{"compound": "hexagonal HfZrTiN3", "space_group": "P-6m2", "method": "PET-OMAD-S (machine-learned potential)", "unit cell volume [Å³]": 129.7, "number of formula units Z": 2}
{"compound": "trigonal magnesium antimonate", "space_group": "P-31m", "method": "MACE-MPA-0 (machine-learned potential)", "unit-cell volume (9 atoms) [Å³]": 109.5}
{"compound": "orthorhombic NaLi3S4", "space_group": "C222", "method": "optB88-vdW", "volume of the unit cell [Å³]": 371.6, "number of formula units Z": 2}
{"compound": "orthorhombic CrPd2Zn", "space_group": "Fmmm", "method": "HSE06", "unit cell volume (Z = 4) [Å³]": 236.9}